Computed values

Formula  Space group  Case  Theory  Remark  Result
orthorhombic La$_2$ZrS$_5$  #62  at the r2SCAN geometry  r2SCAN0  -  theoretical bandgap 2.78 eV
orthorhombic Mo$_2$O$_4$(P$_2$O$_7$)  #62  Mo-site Sb, 4c site (-0.0, 0.25, 0.22), most favorable growth conditions for this defect  r2SCAN with HSE06 band edges  -  formation energy with the Fermi level at midgap 3.17 eV
trigonal Na$_2$U(PO$_4$)$_2$  #147  -  r2SCAN+U  -  m$_e$* (DOS) 14 m_0; N$_c$ at 300 K 1.3e+21 cm^-3; energy offset of the next same-spin conduction band 0.00 eV; exchange splitting between the conduction band minima of the two spin channels 0.80 eV; density-of-states mass m$_d$* for holes 26 m_0; effective density of states at the valence band edge at 300 K 3.3e+21 cm^-3
tetragonal Hf$_3$Co$_2$Cu  #123  -  r²SCAN  metallic, and in good metals electrons carry most of the heat  B/G ratio 2.01; speed of sound (longitudinal) 4.43 km/s; shear sound velocity 2.42 km/s; average sound velocity 2.70 km/s; Debye temperature T$_D$ 318 K; κ$_L$,min 0.81 W m⁻¹ K⁻¹